Calculated properties

K5Re(CN)6 [C2/m] was studied in r²SCAN+rVV10, where its net magnetic moment equals 0.00 μB per formula unit.